Calculated properties

- monoclinic C₄H₁₀Cl₂NOP [P2₁/c]: r2SCAN+rVV10 minimum hydrogen–nitrogen bond distance d_min 1.03 Å, minimum carbon–hydrogen bond distance d_min 1.09 Å, minimum phosphorus–oxygen bond distance d_min 1.47 Å, minimum carbon–nitrogen bond distance d_min 1.50 Å, minimum phosphorus–chlorine bond distance d_min 2.03 Å
- monoclinic TiTeSe₄ [P2/m]: r2SCAN+rVV10 distance to the convex hull 27 meV per atom, atomisation energy per atom 3.67 eV/atom, crystal density 5.41 g/cm³, formation energy per atom including spin-orbit coupling -0.625 eV/atom
- Pt3GaB [R32]: r2SCAN G-modulus 34.8 GPa, Young's modulus E 98.3 GPa, Poisson's ratio σ 0.41, crystal density 15.1 g/cm³, B 187 GPa, elastic anisotropy (universal index) 1.5
- Na2Sr3NdCuZn4Si5 [P63mc]: r2SCAN+rVV10 elongation of the equilibrium morphology 1, flatness of the minimum-surface-energy crystal shape 4.04, percentage of total facet area from the dominant form in the equilibrium morphology 68 %, average surface energy of the equilibrium crystal shape 0.54 J/m^2, formation energy of a 5-nanometer particle -0.302 eV/atom, particle sphericity from the Wulff construction 0.67
- amorphous Si84Ca9B7 oxide: r2SCAN+rVV10 (remark: a learned potential made the glass) high-frequency dielectric constant 2.24, static relative permittivity 4.64
- monoclinic ordered Ba₀.₅Sr₀.₅CaAg [C2/m], 2 + 2 superlattice: r2SCAN atomic volume 35.7 Å³ per atom
- tetragonal Hf₂Hg [I4/mmm]: r2SCAN, with independent particles optical constant k of the film at 365 nm 2.99, real part of the film's complex refractive index at 365 nm 2.62
- delafossite PtCoO₂ (0001) on top of chalcopyrite AgGaTe₂ (101), coincidence cell 2: r2SCAN+rVV10 shortest nearest-neighbour distance across the interface 2.30 Å, dipole potential step across the interface 0.0376 eV
- trigonal Mo₂TiS₃Se₃ [P3m1]: r2SCAN+rVV10 lowest ω_opt(Γ) (< 0 if imaginary) 26.92 cm^-1
- rhombohedral Ba₂BN₂I [R-3m]: LDA lowest ω_opt(Γ) (< 0 if imaginary) 41.36 cm^-1
- Zr3GaO [Cmcm], (132) surface: LDA surface energy γ 2.05 J/m^2
- orthorhombic RbCdMoF₆ [Imma]: r2SCAN+U shifted to the HSE06 gap absorption threshold for vertical transitions at α = 1 μm⁻¹ 5.21 eV, theoretical blueshift of the absorption onset from the bandgap 2.02 eV, absorption threshold for vertical transitions at α = 10 μm⁻¹ 6.75 eV, optical absorption coefficient for vertical transitions at a wavelength of 589 nm 0.00 per μm, theoretical maximum power conversion efficiency of a 0.5 μm thick solar cell from direct absorption 0.1 %
- AgNO3 [R3m]: r2SCAN max. electronic part of the linear EO coefficient r 2.91 pm/V
- orthorhombic Co₂CuGe₂ [Pmma], double counting: fixed, kelvin: 600: r2SCAN+DMFT at 600 K with a fixed double counting magnetic-ion share of the DMFT DOS at the gap edge where that share is smaller (0 if gapless or if a wide band sets the gap) 0.00 %
- orthorhombic TiNiP [Pnma]: r2SCAN theoretical energy gap 0.00 eV
- tetragonal HfPt₆In [P4/mmm]: r2SCAN CIELAB lightness L* 81, CIELAB red-green coordinate a* 3, b* -3, CIELAB chroma C* 5
- orthorhombic Y₄Co₃Ga [Pmm2]: r2SCAN K_0 62 GPa
- C2HCl5 [P21/c]: r2SCAN+rVV10 theoretical direct gap E_g^dir 4.98 eV
- cubic Pd₂AgBi [Fm-3m]: r2SCAN Pd 4d orbital occupancy per atom 9.5, occupied Pd 4d band centre relative to E_F -2.71 eV, Ag 4d orbital occupancy per atom 9.9, occupied Ag 4d band centre relative to E_F -4.66 eV, Bi 6s orbital occupancy per atom 1.8, occupied Bi 6s band centre relative to E_F -11.18 eV
- monoclinic tantalum pentachloride (TaCl₅) [C2/m]: r2SCAN unit-cell edge length a 18.920 Å, unit-cell parameter b 18.118 Å, c 6.028 Å, lattice angle β 90.60 deg
- trigonal cadmium metaarsenate (CdAs₂O₆) [P-31m]: r2SCAN cadmium electric field gradient (V_zz) -4.43 ×10²¹ V/m², Cd-site field-gradient asymmetry parameter 0.00, arsenic electric field gradient (V_zz) 1.70 ×10²¹ V/m², As-site field-gradient asymmetry parameter 0.00, magnitude of e²qQ/h at the As site 12.8 MHz, maximum arsenic nuclear quadrupole resonance (NQR) frequency 6.40 MHz
- triclinic FeGe(BO₃)₂ [P-1], at 600 K: r2SCAN+U wavenumber below which vibrational modes carry 50% of the heat current 110 cm^-1, wavenumber below which vibrational modes carry 90% of the heat current 297 cm^-1
- tetragonal Ba₂MgCu₃As₄ [P-4m2], neutral As-site vacancy (V_{As}) (site 2 of 3), 30-atom cell, from the pure elements: r2SCAN+rVV10+SOC (remark: doubtful: it includes the strain energy of another functional's geometry) formation energy E_f 0.98 eV
- monoclinic ErAgW₂O₈ [C2/m], at 300 K: r2SCAN a-axis lattice thermal conductivity 1.4 W/m·K, b-axis lattice thermal conductivity 1.4 W/m·K, κ_L,c 1.3 W/m·K